{"compound": "orthorhombic CsPbCl3", "space_group": "Pnma", "method": "PBEsol", "unit cell volume (Z = 4) [Å³]": 646.5}